crystal & symmetry & functional & result \\
\hline
TiBeP & P4/nmm & r2SCAN & volume of the conventional unit cell (6 atoms) 72.54 Å³ \\
HfSSe & C2/m & rev-vdW-DF2 & cell volume V (24 atoms) 563.5 Å³ \\